Pb2TiHfO6 (space group No. 99) by WC (remark: doubtful: it includes the strain energy of another functional's geometry) → formation energy -2.6 eV atom⁻¹
amorphous Zr41Hf37La22 oxide by r2SCAN+rVV10 (remark: a learned potential made the glass; this method failed its lab check; its conductivities tend to be low) → Allen–Feldman thermal conductivity κ_AF at T = 100 K 0.411 W/m·K, Allen–Feldman thermal conductivity κ_AF at T = 150 K 0.568 W/m·K, Allen–Feldman thermal conductivity κ_AF at T = 200 K 0.682 W/m·K, Allen–Feldman thermal conductivity κ_AF at T = 250 K 0.763 W/m·K, Allen–Feldman thermal conductivity κ_AF at T = 400 K 0.888 W/m·K, Allen–Feldman thermal conductivity κ_AF at T = 500 K 0.926 W/m·K
Sr2CoZnO2Se2 (space group No. 156), [11-20] axis strained uniaxially by -0.5% by BLYP (remark: not the ground state) → net magnetic moment μ 0.4 μB/atom
Ga4SnSe7 (space group No. 7) by r2SCAN+D3 (remark: D3 may have made this false) → formation energy -0.7 eV atom⁻¹